Pt2Cu (#194) by r2SCAN -> unit cell volume (6 atoms) 85.26 Å³
cubic antiperovskite Ba3BiN by PBEsol -> conventional cell volume 163.7 Å³, number of atoms in the cell 5
Cd3ZnSeTe3 (#160) by HSE06 -> conventional cell volume (hexagonal axes, 24 atoms) 769.9 Å³, volume per atom 32.08 Å³
ScNbFeAl3 (P63mc) by r2SCAN -> volume of the unit cell 192.8 Å³, number of formula units Z 2, volume per atom 16.07 Å³
Pb4MgSeS4 (#156) by r2SCAN+rVV10 -> unit cell volume (10 atoms) 267.3 Å³
sodium molybdate (#227) by PET-OMat-S (machine-learned potential) -> volume of the unit cell 780.1 Å³, number of atoms in the cell 56
AuIn8 (#139) by PBEsol -> volume of the unit cell (18 atoms) 430.1 Å³
Ti2GaN (#194) by r2SCAN -> conventional cell volume (8 atoms) 103.2 Å³
W2MoO9 (#164) by PBEsol -> conventional cell volume 164.9 Å³, number of atoms in the cell 12, volume per atom 13.74 Å³
cementite-type tricobalt carbide by r2SCAN -> volume of the conventional unit cell 144.3 Å³, number of atoms in the cell 16
Zn2SeTe (#156) by LDA -> conventional cell volume 96.11 Å³, number of atoms in the cell 4
tavorite lithium nickel fluorosulfate by r2SCAN+U -> unit-cell volume 172.8 Å³, number of formula units Z 2
ScMnCo4 (#216) by r2SCAN+rVV10 -> volume of the unit cell (24 atoms) 307.3 Å³, volume per atom 12.80 Å³
Sc2Tl (#194) by r2SCAN -> unit cell volume (6 atoms) 138.1 Å³, volume per atom 23.02 Å³
SnP2S6 (#146) by MS2 -> volume of the conventional unit cell (hexagonal axes) 668.5 Å³, number of atoms in the cell 27
CsBaBi (#189) by r2SCAN+rVV10 -> volume of the conventional unit cell 436.3 Å³, number of formula units Z 3
Na2O8IBr (I-4m2) by MACE-MPA-0+D3(BJ) (machine-learned potential) (remark: doubtful: it relaxed to a cell whose proportions differ from the given one's by over 8%) -> cell volume V 385.1 Å³, number of atoms in the cell 24
MoFeCo4Al2 (#166) by MACE-MPA-0 (machine-learned potential) -> unit-cell volume (hexagonal axes, Z = 3) 289.9 Å³
HfCr2 (Fd-3m) by r2SCAN -> unit cell volume (24 atoms) 376.8 Å³
NiAlPSe (R3m) by PBEsol -> cell volume V (hexagonal axes, 12 atoms) 230.1 Å³, volume per atom 19.17 Å³
K3BaYZrSb4 (#1) by r2SCAN -> unit cell volume (Z = 1) 415.8 Å³
Zn2PtO4 (#65) by r2SCAN -> cell volume 159.2 Å³, number of formula units Z 2
FePt4Cu3 (#123) by r2SCAN -> unit-cell volume (8 atoms) 108.6 Å³
BaIr2Sn2 (#139) by PBEsol -> volume of the conventional unit cell (Z = 2) 232.5 Å³
Ge2SiN4 (P21/m) by PET-OMAD-S+D3(BJ) (machine-learned potential) -> unit cell volume 161.8 Å³, number of formula units Z 2, volume per atom 11.56 Å³
PbSi7C8 (F-43m) by GFN1-xTB (tight binding) -> unit cell volume (Z = 4) 759.2 Å³
LiClF (I4/mmm) by PBEsol+D3 -> unit-cell volume (12 atoms) 171.5 Å³
LuCuAl (#189) by PET-MAD-S 1.6 (machine-learned potential) -> unit cell volume (Z = 3) 161.8 Å³
Si3ZrO8 (P-42m) by PBEsol -> cell volume (Z = 1) 116.7 Å³
CoNi2Sn4 (R-3m) by r2SCAN -> unit cell volume (hexagonal axes) 386.2 Å³, number of atoms in the cell 21
BiZn2VO6 (#62) by r2SCAN -> unit cell volume 525.6 Å³, number of atoms in the cell 40, volume per atom 13.14 Å³
KTlS (#11) by r2SCAN -> conventional cell volume (Z = 2) 190.5 Å³, volume per atom 31.76 Å³